DFT results

At the DFT (r2SCAN) level, LaNi6Si4 (space group P-6m2) shows a bulk modulus K of 175 GPa.
At the DFT (r2SCAN) level, CuZn4 (space group Cm) shows an EFG Vzz (Cu) of -1.83 ×10²¹ V/m², an EFG asymmetry parameter η at the Cu site of 0.94, a Cu NQCC (absolute value) of 9.75 MHz and a highest Cu NQR frequency of 5.55 MHz.
According to DFT (r2SCAN), ScNiRuZn (space group F-43m) has a bare conduction-electron plasma energy Ep of 5.02 eV, a ħω of the lowest plasmon of 14.18 eV, a localised surface plasmon Q factor (−ε1/ε2) for 633 nm light of 0.10, an opaque-surface solar absorptance α_sol of 41 %, a luminous transmittance of a 10 nm thick film of 27 % and a mean imaginary dielectric constant ε₂ due to interband transitions at wavelengths of 800 to 2500 nm of 32.
According to r2SCAN+D4, LiV3O8 (space group P2_1/m) has a highest phonon frequency as q → 0 including the nonanalytic term of 1069 cm⁻¹.
At the DFT (r2SCAN) level, Sr2MgH6 (space group P-3m1) shows an E_f of -0.54 eV per atom.
At the DFT (r2SCAN) level, Y2HfO5 (space group Pnma) (at 300 kelvin) shows a third-order force as a percentage of the second-order force for classical thermal displacements of 14, a four-phonon scattering as a percentage of all scattering of heat-carrying phonons of 3 and a Wigner coherence term as a percentage of total κL of 9.
At the r2SCAN with HSE06 band edges level, a Rh2Sb contact on Si(001) (remark: this method failed its lab check) shows a Schottky barrier Φn of 0.57 eV and a Schottky barrier Φp of 0.54 eV.
At the hybrid DFT (HSE06) level, EuAgAl3 (space group I4mm) shows a calculated energy band gap of 0.00 eV.
According to r2SCAN+rVV10, R-3 MgTiO3(01-12) on Pca21 Bi2MoO6(120) has an ideal work of separation of 1.04 J/m^2, a minimum distance across the interface d_min of 1.89 angstrom and an interface dipole of -0.29 eV.
According to r2SCAN+rVV10 shifted to the HSE06 gap, Ba2CdPuS5 (space group Cmc2_1) has an index of refraction along a at a wavelength of 589 nm of 2.80, a real part of the refractive index for E ∥ b at 589 nm of 2.61 and a c-axis refractive index at 589 nm of 2.47.
At the hybrid DFT (HSE06) level, C9H12CuN2O7 (space group P-1) shows a max. abs. magnetic moment per Cu atom (within atomic spheres) of 0.76 μB.
At the MACE-MPA-0 (machine-learned potential) level, Ag2Sb2MnSe6 (space group C2) (67% unlike-species pairs, C2 ordering) shows a mean atomic volume of 24.6 Å3/atom.